DFT results

| Compound | Symmetry | Method | Result |
|---|---|---|---|
| Y3GaN | Pm-3m | SevenNet-0 (machine-learned potential) | unit cell volume (Z = 1) 107.9 Å³; volume per atom 21.58 Å³ |
| Pt2ZnGe2 | P-3m1 | r2SCAN+D3(BJ) | conventional cell volume (5 atoms) 82.57 Å³; volume per atom 16.51 Å³ |